Calculated properties

Task: estimate the r2SCAN-L result for Co4RuNiAl2 (space group Cmmm) (remark: another spin order may be lower).
Answer: total magnetic moment 5.06 μB per formula unit

Task: estimate the HSE06 result for Y5Mo2O12 (space group C2/m).
Answer: total magnetic moment 1.00 μB per formula unit

Q: What does r2SCAN+rVV10 give for CrOF (space group Pmmn)?
A: The total magnetic moment is 0.00 μB per formula unit.

Q: What does r2SCAN give for MnGeTe2 (space group R-3m)?
A: The total magnetic moment is 0.00 μB per formula unit.